First-principles data

| Crystal | Symmetry | measured | Functional | Constant-volume heat capacity at 50 K [J/(mol K)] | Constant-volume heat capacity at 100 K [J/(mol K)] | Constant-volume heat capacity at 200 K [J/(mol K)] | Constant-volume heat capacity at 298 K [J/(mol K)] | Constant-volume heat capacity at 600 K [J/(mol K)] | Constant-volume heat capacity at 1000 K [J/(mol K)] |
|---|---|---|---|---|---|---|---|---|---|
| In2SrBa2As4 | #12 | - | r2SCAN+rVV10 | 107.1 | 176.4 | 210.6 | 217.8 | 223.2 | 224.1 |
| RbGd2CuSe4 | Cmcm | - | r2SCAN+rVV10 | 88.0 | 153.6 | 185.6 | 192.8 | 197.6 | 199.2 |
| Bi2SmO4I | #123 | - | DFT (r2SCAN) | 56.0 | 99.2 | 150.4 | 172.8 | 192.0 | 196.8 |
| Na3Ba2B6O12F | P63/m | - | DFT (r2SCAN) | 84 | 194 | 314 | 386 | 502 | 557 |
| Al2Cu2SeS3 | #5 | - | DFT (r2SCAN) | 45.6 | 96.8 | 153.6 | 175.2 | 192.8 | 196.8 |
| PtCa2O4 | #65 | - | DFT (r2SCAN) | 17.5 | 49.7 | 106.4 | 135.8 | 163.1 | 170.1 |
| GaRuFeNb | #216 | - | DFT (r2SCAN) | 14.4 | 52.8 | 83.6 | 92.0 | 97.6 | 99.2 |
| In3Bi3Se8 | #166 | - | r2SCAN+rVV10 | 188 | 287 | 332 | 342 | 347 | 349 |
| Mg14ZnFeO16 | P4/mmm | - | r2SCAN+U | 22 | 147 | 445 | 598 | 739 | 778 |
| ST12 germanium (Ge) | - | Ge (diamond, Fd-3m): heat capacity = 22.5 J/(mol K) (273 to 373 K) | DFT (r2SCAN) | 7.0 | 15.1 | 21.5 | 23.3 | 24.5 | 24.8 |
| Ga6Fe6Y | #71 | - | DFT (r2SCAN) | 68 | 187 | 277 | 302 | 318 | 322 |
| Sr2MgOsO6 | I4/m | - | DFT (r2SCAN) | 40 | 93 | 163 | 199 | 234 | 243 |
| BaAuSeF | Cmme | - | DFT (r2SCAN) | 44.8 | 72.8 | 91.2 | 95.6 | 98.8 | 99.2 |
| PdNi2F6 | #136 | - | r2SCAN+U | 31.5 | 89.1 | 161.1 | 190.8 | 215.1 | 221.4 |
| MnHC2O3 | #14 | - | DFT (r2SCAN) | 18.2 | 45.5 | 79.8 | 102.2 | 137.2 | 154.7 |
| In2BP3O12 | #176 | - | DFT (r2SCAN) | 49 | 117 | 216 | 279 | 378 | 419 |
| RhBa4SbO8 | #65 | - | DFT (r2SCAN) | 67 | 158 | 253 | 294 | 333 | 343 |
| cubic barium chloride (BaCl2) | #225 | BaCl2 (Pnma): heat capacity = 75.1 J/(mol K) (298.15 K) | r2SCAN+rVV10 | 30.6 | 56.4 | 69.3 | 72.3 | 74.1 | 74.7 |
| KF | Fm-3m | heat capacity = 49 J/(mol K) (298 K) | DFT (r2SCAN) | 13.0 | 31.6 | 44.0 | 47.0 | 49.2 | 49.6 |
| inverse spinel copper(II) gallate (CuGa2O4) | #74 | CuGa2O4 (Fd-3m): heat capacity = 135.03 J/(mol K) (298 K) | DFT (r2SCAN) | 14.0 | 47.6 | 102.2 | 132.3 | 161.7 | 169.4 |
| NaScCl4 | Pbcn | - | r2SCAN+rVV10 | 46.2 | 93.0 | 129.0 | 139.2 | 147.0 | 148.8 |
| CrAlZnS4 | #74 | - | DFT (r2SCAN) | 21.7 | 70.0 | 130.2 | 151.9 | 168.7 | 172.2 |
| BaLaCuS3 | Pnma | - | DFT (r2SCAN) | 48.6 | 97.8 | 132.0 | 141.0 | 147.6 | 148.8 |
| VMn2SbO6 | #14 | - | r2SCAN+U | 25 | 77 | 153 | 193 | 232 | 243 |
| Pd(AsF6)2 | P-1 | - | r2SCAN+rVV10 | 63 | 132 | 234 | 290 | 348 | 364 |
| Al2NiY | #63 | - | DFT (r2SCAN) | 17.2 | 50.0 | 80.8 | 90.4 | 97.2 | 98.8 |
| PtMn2Se6 | #12 | - | r2SCAN+rVV10 | 63.0 | 141.3 | 196.2 | 211.5 | 221.4 | 223.2 |
| Mg15Si | P-6m2 | - | DFT (r2SCAN) | 86 | 235 | 344 | 373 | 392 | 397 |
| Ba2CuO3 | Immm | - | DFT (r2SCAN) | 33.6 | 75.6 | 117.0 | 132.6 | 145.2 | 148.2 |
| Ni2P2Se3S3 | #1 | - | r2SCAN+rVV10 | 55 | 130 | 195 | 220 | 241 | 246 |
| InGeWO6 | #102 | - | r2SCAN+U | 18.9 | 59.4 | 126.0 | 164.7 | 205.2 | 216.9 |
| PdAsS | P213 | - | DFT (r2SCAN) | 16.5 | 42.0 | 63.0 | 69.0 | 73.2 | 74.4 |